Computed values

According to r2SCAN+rVV10, CsC₈Te (space group P2₁/c) has a magnetic moment of 0.00 μB per formula unit.
According to HSE06+D3, RbNaLiCuTe₂ (space group P4mm) has a magnetic moment of 0.00 μB per formula unit.
According to r2SCAN+rVV10, CsPSe₃ (space group Pbcm) has a magnetic moment of 0.00 μB per formula unit.
According to HSE12s, EuAgSF (space group P4/nmm) (remark: another spin order may be lower) has a magnetic moment of 7.0 μB per formula unit.
According to HSE12s, Fe3Al (space group Fm-3m) (remark: doubtful: the cells may be in different spin or electronic states, so their differences needn't come from the stated change) has a magnetic moment of 9.04 μB per formula unit.
According to r2SCAN, Ti11MnO4 (space group P63/mmc) has a magnetic moment of 0.00 μB per formula unit.
According to LDA (VWN), NiBr₂ (space group R3̄m) (remark: other calculations of this phase find no net moment) has a magnetic moment of 2.00 μB per formula unit.
According to PBE, Lu2IrAl (space group Fm-3m) has a magnetic moment of 0.00 μB per formula unit.